crystal; space group; expt.; theory; result
monoclinic ZnPd2Mg8; C2/m; -; r2SCAN meta-GGA; "ΔE_hull 30 meV per atom; energy of cohesion 2.43 eV per atom; electronic DOS g(E_F) 0.31 per eV per atom; γ_band 7.9 mJ/(mol K²); mass density 3.75 g/cm^3"
tetragonal SnZr2; P4/nmm; -; r2SCAN meta-GGA; "ΔE_hull 43 meV per atom; energy of cohesion 5.40 eV per atom; electronic DOS g(E_F) 0.60 per eV per atom; γ_band 4.23 mJ/(mol K²); mass density 7.23 g/cm^3; SOC-corrected formation energy -0.522 eV per atom"
orthorhombic PtFeLa2Si4; Amm2; -; r2SCAN meta-GGA; "ΔE_hull 88 meV per atom; energy of cohesion 5.42 eV per atom; electronic DOS g(E_F) 0.62 per eV per atom; γ_band 11.60 mJ/(mol K²); mass density 6.97 g/cm^3; SOC-corrected formation energy -0.805 eV per atom"
VCrGaC; P-3m1; -; r2SCAN meta-GGA; "ΔE_hull 32 meV per atom; energy of cohesion 4.99 eV per atom; electronic DOS g(E_F) 0.51 per eV per atom; γ_band 4.80 mJ/(mol K²); mass density 6.55 g/cm^3"
orthorhombic Ir2Rh3W; Pmmn; -; r2SCAN meta-GGA; "ΔE_hull 48 meV per atom; energy of cohesion 6.61 eV per atom; electronic DOS g(E_F) 0.94 per eV per atom; γ_band 13.20 mJ/(mol K²); mass density 17.14 g/cm^3; SOC-corrected formation energy -0.190 eV per atom"
tetragonal Pt4Pd2Mg2P; I4/mmm; -; r2SCAN meta-GGA; "ΔE_hull 44 meV per atom; energy of cohesion 4.84 eV per atom; electronic DOS g(E_F) 0.42 per eV per atom; γ_band 8.82 mJ/(mol K²); mass density 12.3 g/cm^3; SOC-corrected formation energy -0.616 eV per atom"
orthorhombic Al5Au4Ca2; Fmmm; -; r2SCAN meta-GGA; "ΔE_hull 79 meV per atom; energy of cohesion 3.84 eV per atom; electronic DOS g(E_F) 0.27 per eV per atom; γ_band 6.9 mJ/(mol K²); mass density 7.61 g/cm^3; SOC-corrected formation energy -0.608 eV per atom"
rhombohedral AlFe8NbHf2; R3m; -; r2SCAN meta-GGA; "ΔE_hull 31 meV per atom; energy of cohesion 5.19 eV per atom; electronic DOS g(E_F) 0.55 per eV per atom; γ_band 15.6 mJ/(mol K²); mass density 9.29 g/cm^3; SOC-corrected formation energy -0.186 eV per atom"
Zr5Co2Pt; I4/mcm; -; r2SCAN meta-GGA; "ΔE_hull 68 meV per atom; energy of cohesion 5.85 eV per atom; electronic DOS g(E_F) 1.06 per eV per atom; γ_band 19.92 mJ/(mol K²); mass density 8.63 g/cm^3; SOC-corrected formation energy -0.411 eV per atom"
β-Ir2CeSi2; -; Ir2CeSi2 (phase not stated): Sommerfeld coefficient = 60 mJ/(mol K²); r2SCAN meta-GGA; "ΔE_hull 0.0 meV per atom; energy of cohesion 6.64 eV per atom; electronic DOS g(E_F) 0.62 per eV per atom; γ_band 7.30 mJ/(mol K²); mass density 11.32 g/cm^3; SOC-corrected formation energy -1.122 eV per atom"
orthorhombic MoTi; Imma; -; r2SCAN meta-GGA; "ΔE_hull 6 meV per atom; energy of cohesion 5.27 eV per atom; electronic DOS g(E_F) 1.11 per eV per atom; γ_band 5.24 mJ/(mol K²); mass density 7.48 g/cm^3"
SrCo2Sn8; Cccm; -; r2SCAN meta-GGA; "ΔE_hull 51 meV per atom; energy of cohesion 3.51 eV per atom; electronic DOS g(E_F) 0.45 per eV per atom; γ_band 11.8 mJ/(mol K²); mass density 7.20 g/cm^3; SOC-corrected formation energy -0.111 eV per atom"
monoclinic CeAsOSe2; P21/m; -; r2SCAN meta-GGA; "ΔE_hull 15 meV per atom; energy of cohesion 4.70 eV per atom; electronic DOS g(E_F) 0.67 per eV per atom; γ_band 7.85 mJ/(mol K²); mass density 5.80 g/cm^3"
Nb3Fe2; P4/mmm; -; r2SCAN meta-GGA; "ΔE_hull 94 meV per atom; energy of cohesion 5.66 eV per atom; electronic DOS g(E_F) 0.81 per eV per atom; γ_band 9.55 mJ/(mol K²); mass density 8.41 g/cm^3"
orthorhombic ZnSc3O; Cmcm; -; r2SCAN meta-GGA; "ΔE_hull 31 meV per atom; energy of cohesion 4.77 eV per atom; electronic DOS g(E_F) 0.44 per eV per atom; γ_band 5.15 mJ/(mol K²); mass density 4.32 g/cm^3"
cubic Cu3BaS3; Pm-3n; -; r2SCAN meta-GGA; "ΔE_hull 0.0 meV per atom; energy of cohesion 4.14 eV per atom; electronic DOS g(E_F) 0.29 per eV per atom; γ_band 4.83 mJ/(mol K²); mass density 5.21 g/cm^3"
tetragonal Sn2Pd5LaCa; P4/mmm; -; r2SCAN meta-GGA; "ΔE_hull 90 meV per atom; energy of cohesion 4.38 eV per atom; electronic DOS g(E_F) 0.40 per eV per atom; γ_band 8.46 mJ/(mol K²); mass density 8.37 g/cm^3; SOC-corrected formation energy -0.710 eV per atom"
orthorhombic Pt5RhNi6; Immm; -; r2SCAN meta-GGA; "ΔE_hull 7 meV per atom; energy of cohesion 5.25 eV per atom; electronic DOS g(E_F) 1.06 per eV per atom; γ_band 30.0 mJ/(mol K²); mass density 15.21 g/cm^3; SOC-corrected formation energy -0.101 eV per atom"
tetragonal Rh2LaGeSb; P4/nmm; -; r2SCAN meta-GGA; "ΔE_hull 19 meV per atom; energy of cohesion 5.20 eV per atom; electronic DOS g(E_F) 0.55 per eV per atom; γ_band 6.45 mJ/(mol K²); mass density 8.88 g/cm^3; SOC-corrected formation energy -0.953 eV per atom"
Ti3V3Sb2; R32; -; r2SCAN meta-GGA; "ΔE_hull 53 meV per atom; energy of cohesion 4.47 eV per atom; electronic DOS g(E_F) 1.08 per eV per atom; γ_band 20.32 mJ/(mol K²); mass density 6.84 g/cm^3; SOC-corrected formation energy -0.325 eV per atom"
MgPd14Sn; P4/mmm; -; r2SCAN meta-GGA; "ΔE_hull 12 meV per atom; energy of cohesion 4.15 eV per atom; electronic DOS g(E_F) 1.05 per eV per atom; γ_band 39.8 mJ/(mol K²); mass density 11.13 g/cm^3; SOC-corrected formation energy -0.254 eV per atom"
monoclinic Au6PtMn2; C2/m; -; r2SCAN meta-GGA; "ΔE_hull 38 meV per atom; energy of cohesion 3.87 eV per atom; electronic DOS g(E_F) 0.29 per eV per atom; γ_band 6.21 mJ/(mol K²); mass density 16.39 g/cm^3; SOC-corrected formation energy -0.246 eV per atom"
U3Rh3Sb4; I-43d; -; r2SCAN meta-GGA; "ΔE_hull 0.0 meV per atom; energy of cohesion 5.02 eV per atom; electronic DOS g(E_F) 1.02 per eV per atom; γ_band 24.0 mJ/(mol K²); mass density 11.08 g/cm^3; SOC-corrected formation energy -0.741 eV per atom"
LaPdBN; P4/nmm; -; r2SCAN meta-GGA; "ΔE_hull 50 meV per atom; energy of cohesion 5.87 eV per atom; electronic DOS g(E_F) 0.39 per eV per atom; γ_band 3.68 mJ/(mol K²); mass density 7.74 g/cm^3"
monoclinic Au6Pd2Y; C2/m; -; r2SCAN meta-GGA; "ΔE_hull 22 meV per atom; energy of cohesion 4.05 eV per atom; electronic DOS g(E_F) 0.27 per eV per atom; γ_band 5.76 mJ/(mol K²); mass density 15.39 g/cm^3; SOC-corrected formation energy -0.402 eV per atom"
hexagonal Rh2Mg3Sr; P6/mmm; -; r2SCAN meta-GGA; "ΔE_hull 31 meV per atom; energy of cohesion 3.32 eV per atom; electronic DOS g(E_F) 0.40 per eV per atom; γ_band 5.64 mJ/(mol K²); mass density 4.87 g/cm^3"
MoNi12Al3; P4/mmm; -; r2SCAN meta-GGA; "ΔE_hull 0.0 meV per atom; energy of cohesion 4.85 eV per atom; electronic DOS g(E_F) 0.43 per eV per atom; γ_band 16.2 mJ/(mol K²); mass density 8.24 g/cm^3"
UNiAl; P-62m; Sommerfeld coefficient = 164.1 mJ/(mol K²) (ZrNiAl type, low-temperature C/T, lowest T or extrapolated to 0 K); r2SCAN meta-GGA; "ΔE_hull 77 meV per atom; energy of cohesion 4.94 eV per atom; electronic DOS g(E_F) 0.52 per eV per atom; γ_band 3.66 mJ/(mol K²); mass density 10.2 g/cm^3; SOC-corrected formation energy -0.400 eV per atom"
orthorhombic In2AuSe; Cmc21; -; r2SCAN+rVV10; "ΔE_hull 53 meV per atom; energy of cohesion 3.36 eV per atom; electronic DOS g(E_F) 0.15 per eV per atom; γ_band 1.44 mJ/(mol K²); mass density 8.18 g/cm^3; SOC-corrected formation energy -0.413 eV per atom"
trigonal MoWTeSe2S; P3m1; -; r2SCAN+rVV10; "ΔE_hull 80 meV per atom; energy of cohesion 4.80 eV per atom; electronic DOS g(E_F) 0.06 per eV per atom; γ_band 0.90 mJ/(mol K²); mass density 7.83 g/cm^3; SOC-corrected formation energy -0.554 eV per atom"
rhombohedral Cu2Co7Zr3; R-3m; -; r2SCAN meta-GGA; "ΔE_hull 60 meV per atom; energy of cohesion 4.99 eV per atom; electronic DOS g(E_F) 0.59 per eV per atom; γ_band 16.7 mJ/(mol K²); mass density 8.33 g/cm^3"
tetragonal InRh4Y2Ge3; P-4m2; -; r2SCAN meta-GGA; "ΔE_hull 72 meV per atom; energy of cohesion 5.25 eV per atom; electronic DOS g(E_F) 0.72 per eV per atom; γ_band 16.9 mJ/(mol K²); mass density 8.40 g/cm^3"